tetragonal ordered Ge0.5Si0.5C (P-4m2) by LDA → unit cell volume 42.97 Å³, number of atoms in the cell 4
rhombohedral MnTiTa13W13O77 (R3) by r2SCAN+rVV10 → unit cell volume (hexagonal axes) 4791 Å³, number of atoms in the cell 315
tetragonal Hf2SnGeO8 (I-4m2) by r²SCAN → unit cell volume 293.6 Å³, number of atoms in the cell 24
rhombohedral SrZrO3 (R-3c) by r²SCAN → volume of the unit cell (hexagonal axes, 30 atoms) 418.5 Å³
tetragonal PbCd3Se4 (I-42m) by r²SCAN → volume of the unit cell 502.7 Å³, number of atoms in the cell 16
trigonal PtMo2Se4Te2 (P3m1) by rev-vdW-DF2 → cell volume 207.1 Å³, number of atoms in the cell 9, volume per atom 23.01 Å³
orthorhombic TlCoSb (Pna21) by GGA-PBE → unit cell volume (Z = 8) 523.9 Å³, volume per atom 21.83 Å³
rocksalt HgO by r²SCAN → volume of the conventional unit cell (8 atoms) 114.6 Å³
orthorhombic TiMo2Si6 (C222) by GGA-PBEsol → cell volume (Z = 2) 241.1 Å³
RbPbGaF6 (P312) by r²SCAN → unit cell volume (Z = 1) 173.2 Å³, volume per atom 19.24 Å³
cubic ZrRuCoGa (F-43m) by r²SCAN → unit cell volume 232.2 Å³, number of formula units Z 4, volume per atom 14.51 Å³
rhombohedral CaLa3P2Se2 (R-3m) by r²SCAN → cell volume (hexagonal axes) 664.3 Å³, number of formula units Z 3
monoclinic Ca6S5Se (C2/m) by GGA-PBEsol → unit-cell volume 547.8 Å³, number of atoms in the cell 24
hexagonal FeNi7 (P-6m2) by EAM (force field) → unit cell volume (Z = 1) 88.53 Å³
monoclinic BaSiTe3 (C2/m) by GGA-PBEsol → unit cell volume 681.8 Å³, number of atoms in the cell 20
trigonal Pt4S4Se3Te (P3m1) by PBE+D3(BJ) → cell volume 233.1 Å³, number of atoms in the cell 12
L12 UAl3 by RPBE → unit cell volume 79.68 Å³, number of formula units Z 1
tetragonal VCu6In (P4/mmm) by r2SCAN+rVV10 (remark: not the ground state) → cell volume V (8 atoms) 103.7 Å³
hexagonal PbTe (P63/mmc) by PET-OMAD-S (machine-learned potential) → unit cell volume 165.7 Å³, number of formula units Z 2, volume per atom 41.42 Å³
C14H20O3S (C2) by r2SCAN+rVV10 → cell volume 1363 Å³, number of formula units Z 4
monoclinic Cs2La3YCl14 (P21/m) by r2SCAN+rVV10 → unit cell volume (Z = 2) 1210 Å³
orthorhombic ScFeSi3 (Cmmm) by GGA-PBE → unit cell volume (Z = 4) 310.4 Å³
tetragonal SrCu4Sb4 (I4/m) by HSE06 → unit-cell volume 416.1 Å³, number of atoms in the cell 18
triclinic Na3AgCu2O6 (P-1) by r2SCAN+rVV10 → conventional cell volume (12 atoms) 139.9 Å³
Co14Ni (P42/mnm) by r²SCAN → conventional cell volume (30 atoms) 326.1 Å³
rhombohedral NiZrO3 (R-3) by MACE-MPA-0 (machine-learned potential) → cell volume (hexagonal axes, Z = 6) 354.7 Å³
monoclinic NaLi3Np2S6 (C2/m) by r²SCAN → cell volume V 497.3 Å³, number of formula units Z 2
tetragonal BaMg2Ge2 (I4/mmm) by HSE06 → unit-cell volume (10 atoms) 247.5 Å³
NbIr3 (P63/mmc) by r²SCAN → unit-cell volume (8 atoms) 118.6 Å³, volume per atom 14.82 Å³
tetragonal Cu3AsSe4 (I-42m) by r²SCAN → conventional cell volume (Z = 2) 342.6 Å³
CoNiSi4 (R-3m) by CHGNet 0.3.0 (machine-learned potential) → volume of the conventional unit cell (hexagonal axes, 18 atoms) 234.5 Å³
CdZnV2O7 (C2) by PET-OMat-S (machine-learned potential) → volume of the conventional unit cell 302.5 Å³, number of formula units Z 2